Calculated properties

r2SCAN with HSE06 band edges run on PtSi deposited on AlN(000-1) (remark: this method failed its lab check) finished: electron barrier height = 2.29 eV, hole barrier height = 3.32 eV